First-principles data

Within PBE, CaCd2Sb2 (P-3m1) is found to have a cell volume (Z = 1) of 147.9 Å³.
Within PBEsol, AlRhCo2 (Pmmm, orthorhombic) is found to have a unit cell volume (4 atoms) of 47.35 Å³.